DFT results

Calculations on Al2Ga3P4Sb (R3m) with DFT-LDA yield a cell volume V (hexagonal axes) of 639.4 Å³ and a number of formula units Z of 3.
Calculations on WTi2ReS8 (P3m1) with PBE+D3(BJ) yield a unit cell volume (12 atoms) of 212.5 Å³.
Calculations on YSc2GaC (P4/mmm) with r2SCAN+rVV10 yield a unit cell volume (Z = 1) of 97.26 Å³.
With r²SCAN, we obtain for NiAs-type CuSn (P63/mmc) a unit cell volume (4 atoms) of 74.32 Å³.
With HISS, we obtain for Pt8Li (I4/mmm) a cell volume of 261.6 Å³ and a number of atoms in the cell of 18.
Calculations on BaSrZr2O6 (Pmm2, #25) with GGA-PBE yield a cell volume of 148.7 Å³ and a number of formula units Z of 1.
With GGA-PBE, we obtain for Os4GeSn3 (R3, #146) a unit cell volume (hexagonal axes) of 419.7 Å³, a number of formula units Z of 3 and a volume per atom of 17.49 Å³.
Calculations on La4O5Te (P-3m1, #164) with HSE yield a unit-cell volume of 191.6 Å³, a number of atoms in the cell of 10 and a volume per atom of 19.16 Å³.
Calculations on Ba2Zr2Pd3O8 (I4/mmm, #139) with GGA-PBEsol yield a unit cell volume (30 atoms) of 447.6 Å³ and a volume per atom of 14.92 Å³.
Calculations on FeCuBe4 (F-43m) with r²SCAN yield a volume of the unit cell (24 atoms) of 214.3 Å³.
With r²SCAN, we obtain for TiIrCu4 (F-43m, #216) a unit-cell volume (Z = 4) of 298.6 Å³.
With r²SCAN, we obtain for Pt3Al (Pm-3m, #221) a unit cell volume of 58.84 Å³ and a number of atoms in the cell of 4.
With SOGGA, we obtain for CoPSe (Pbca) a cell volume V of 337.0 Å³, a number of atoms in the cell of 24 and a volume per atom of 14.04 Å³.
Calculations on Os2AlSi (P21) with r²SCAN yield a unit-cell volume (8 atoms) of 108.7 Å³.
Calculations on wurtzite CdTe (P63mc) with GGA-PBE yield a cell volume V of 145.1 Å³ and a number of atoms in the cell of 4.
Calculations on Na3LiAl4Te8 (P-4, #81) with r²SCAN yield a volume of the unit cell of 532.2 Å³, a number of formula units Z of 1 and a volume per atom of 33.26 Å³.
Calculations on AgSi15B8P8 (C2) with r²SCAN yield a unit cell volume of 985.0 Å³ and a number of formula units Z of 2.
With HSE, we obtain for InSiAsO6 (P312, #149) a unit-cell volume of 89.19 Å³ and a number of atoms in the cell of 9.
With r2SCANh, we obtain for K2Mn2V9O17 (P1, #1) a unit-cell volume of 364.2 Å³ and a number of formula units Z of 1.
Calculations on HfCrSi2C4 (P3m1, #156) with MACE-MPA-0 (machine-learned potential) yield a conventional cell volume of 96.85 Å³ and a number of atoms in the cell of 8.
With rVV10, we obtain for MgTiZnGa (Pmmm, #47) a unit-cell volume (4 atoms) of 66.04 Å³.
With AM05, we obtain for Li3N (P6/mmm) a cell volume V of 43.80 Å³ and a number of atoms in the cell of 4.
Calculations on NiPd3InSb (P3m1) with MACE-MPA-0 (machine-learned potential) yield a volume of the unit cell of 99.71 Å³ and a number of atoms in the cell of 6.
Calculations on MgZrNi2In (Cmmm, #65) with r²SCAN yield a cell volume V of 334.9 Å³ and a number of formula units Z of 4.
Calculations on cubic CsPbCl3 (Pm-3m) with r²SCAN yield a cell volume V (5 atoms) of 182.8 Å³.
Calculations on MgB7 (Imma) with HSE yield a unit cell volume (64 atoms) of 499.8 Å³.
With r2SCAN+rVV10, we obtain for ZnScGaO4 (R3m, #160) a unit cell volume (hexagonal axes, 21 atoms) of 234.8 Å³ and a volume per atom of 11.18 Å³.
Calculations on Co2PtNiAs2 (P-62m) with GGA-PBE yield a unit-cell volume of 239.5 Å³ and a number of atoms in the cell of 18.
Calculations on BeCu2 (I4/mmm, #139) with SCAN+rVV10 yield a volume of the unit cell (Z = 2) of 59.58 Å³.
Calculations on NiRh3 (P63/mmc) with r²SCAN yield a cell volume V (8 atoms) of 105.4 Å³.
Calculations on BaHgSe2 (I4/mcm, #140) with r2SCAN+rVV10 yield a unit-cell volume (16 atoms) of 505.4 Å³.
With r2SCAN-L, we obtain for TlAgTe2 (I-4m2, #119) a conventional cell volume of 246.0 Å³ and a number of formula units Z of 2.